DFT results

Q: What does r2SCAN+rVV10 give for Br4 I2 Pd1 Rb2 (I4/mmm, tetragonal)?
A: The number of 4p electrons per rubidium atom in filled states is 6.0, the occupied Rb 4p band centre relative to the VBM is -10.18 eV, the number of 4d electrons per palladium atom in filled states is 8.8, the occupied Pd 4d band centre relative to the VBM is -2.73 eV, the number of 5p electrons per iodine atom in filled states is 5.1 and the occupied I 5p band centre relative to the VBM is -1.79 eV.

Task: estimate the r²SCAN result for Mg2AgAu3 (C2/m).
Answer: CIE 1976 lightness 87, a* 2, yellowness (b*) 4 and C*$_{ab}$ 5

Task: estimate the r²SCAN result for Gd2 Ir2 La1 Mg3 Pt1 (Amm2, orthorhombic).
Answer: V$_{zz}$ at the Gd nucleus 5.43 ×10²¹ V/m² and gadolinium electric field gradient (EFG) asymmetry parameter 0.93

Q: What does r²SCAN give for Ru at infinite dilution in Ge2 Pd2 Y1 (I4/mmm, tetragonal) (remark: it replaces Pd)?
A: The enthalpy of dissolution per solute atom at saturation is 0.17 eV and the misfit volume ΔV is -2.0 Å³ per solute atom.

Q: What does r²SCAN give for double perovskite Ba$_{2}$HoRuO$_{6}$ (remark: 4f levels left out; 4f moments left out)?
A: The bandgap pressure coefficient α$_{P}$ is -9.2 meV/GPa, the computed hydrostatic deformation potential of the gap (dE_g/dlnV) is 1.41 eV, the computed hydrostatic deformation potential of the lowest direct gap (dE/d ln V) is 1.22 eV, the d ln μ/d ln V of the magnetic moment μ is 0.16 and the bulk modulus B is 153 GPa.

Task: estimate the r²SCAN result for O8 Pb1 Se2 Zn1 (R$\bar{3}$, rhombohedral).
Answer: effective mass of electrons 0.64 m_e

Q: What does r2SCAN+SOC give for Ga1 Mn3 Pt4 (I4/mmm, tetragonal)?
A: The magnetocrystalline anisotropy constant is 4.17 MJ/m³ and the magnetocrystalline energy is 1.0 meV per magnetic atom.

Task: estimate the strained cells' stresses (r2SCAN) result for B2 O4 Sr1 (Pbcn, orthorhombic).
Answer: longitudinal modulus M passed to AMSET 128 GPa

Q: What does r2SCAN+rVV10 give for H7 N1 O8 P2 Zn1 (P2$_{1}$/c, monoclinic)?
A: The bandgap pressure coefficient α$_{P}$ is 99.1 meV/GPa, the computed hydrostatic deformation potential of the gap (dE_g/dlnV) is -2.80 eV, the computed hydrostatic deformation potential of the lowest direct gap (dE/d ln V) is -2.80 eV and the bulk modulus B is 28.3 GPa.

Task: estimate the GGA-PBEsol result for N3 W1 Y1 (C2/c, monoclinic) (at 7.5 GPa).
Answer: computed lowest direct bandgap 2.203 eV

Task: estimate the r2SCAN with HSE06 band edges result for O$_{\mathrm{i}}$ in Mg1 O8 Zn7 (Cm, monoclinic) (remark: further charges may be stable).
Answer: (+/0) donor level above the valence band 0.80 eV, (+/0) donor level below the conduction band 2.02 eV, (0/2−) transition level above the valence band 2.57 eV and (0/2−) transition level below the conduction band 0.24 eV

Task: estimate the r²SCAN result for Eu1 Mg1 Zn1 (P$\bar{6}$2m, hexagonal).
Answer: formation energy per atom -0.2 eV atom⁻¹

Task: estimate the r²SCAN result for Ba2 O1 Te1 (P4/nmm, tetragonal) ([001], [100] shear strain component = +3%).
Answer: low-frequency dielectric constant 16

Q: What does r²SCAN give for Ga2 Sc8 Ti1 (C2/m, monoclinic)?
A: The largest on-site spin moment (sphere-integrated) is 1.33 μB.

Q: What does HSE06+SOC give for n-type carriers in B1 O3 Rh1 (R$\bar{3}$c, rhombohedral)?
A: The maximum power factor divided by relaxation time at room temperature is 25 ×10¹⁰ W/(m K² s), the maximum power factor divided by relaxation time at 600 K is 60 ×10¹⁰ W/(m K² s) and the maximum power factor divided by relaxation time at 900 K is 77 ×10¹⁰ W/(m K² s).

Task: estimate the r²SCAN result for Cu3 Ni2 Pt1 (R$\bar{3}$m, rhombohedral).
Answer: Ni 3d contribution to N(E$_{F}$) in states per eV per Ni atom 1.16, Pt 5d contribution to N(E$_{F}$) in states per eV per Pt atom 0.40 and Cu 3d contribution to N(E$_{F}$) in states per eV per Cu atom 0.19